Calculated properties

HfZr3C3N [R3m] was studied in r²SCAN, where its ΔH$_{f}$ equals -1.30 eV/atom. Within r²SCAN, LiGeNbO$_{5}$ [Pnma] is found to have a mean force-constant self-term for Li of 44 N/m, a mean force-constant self-term for Ge of 582 N/m, a mean force-constant self-term for Nb of 580 N/m and a mean force-constant self-term for O of 261 N/m.